Crystal & Symmetry & Theory & Magnetic moment [μB per formula unit] \\
\hline
Hf2Zr3N4 & #12 & r2SCAN+rVV10 & 0.00 \\